crystal, space group, method, remark, result
ordered LaIn0.25Al0.75, R-3m, r2SCAN meta-GGA, -, formation energy per atom -0.4 eV/atom
zinc titanium nitride ZnTiN2, P3m1, r2SCAN meta-GGA, -, max. EO coefficient rij 30.6 pm/V; (n³r)_max 994 pm/V; largest n³r divided by the dielectric constant along the field 7.64 pm/V
RhGeO4, Cmmm, r2SCAN meta-GGA, -, Vzz(Rh) 9.15 ×10²¹ V/m²; Rh quadrupolar asymmetry parameter ηQ 0.76; Vzz(Ge) 3.04 ×10²¹ V/m²; Ge quadrupolar asymmetry parameter ηQ 0.78; magnitude of CQ(Ge) 14.4 MHz; highest ν_NQR(Ge) 2.28 MHz
ordered CdGeAs1.5P0.5, C2, r2SCAN+SOC, "The undoped crystal's own electrons and holes change the coefficient by 10 μV/K or more up to 10¹⁸ per cm³ at 600 K and up to 10¹⁹ at 900 K, and the second set's often at heavier doping and lower temperature too. Those values hang on the gap, and on giving electrons and holes the same relaxation time. r2SCAN usually makes a gap too narrow. HSE06 gives these bands a gap of 0.83 eV", "Seebeck coefficient along the most conductive principal axis at 300 K without doping -338 μV/K; Seebeck coefficient along the most conductive principal axis at 600 K without doping -242 μV/K; Seebeck coefficient along the most conductive principal axis at 900 K without doping -173 μV/K; Seebeck coeff. (intrinsic, 2nd most conductive direction, 300 K) -558 μV/K; Seebeck coeff. (intrinsic, 2nd most conductive direction, 600 K) -270 μV/K; Seebeck coeff. (intrinsic, 2nd most conductive direction, 900 K) -175 μV/K"